DFT results

[r2SCAN+U] Cs2BaV3F12 (C2/m): formation energy from the elements = -3.4 eV atom⁻¹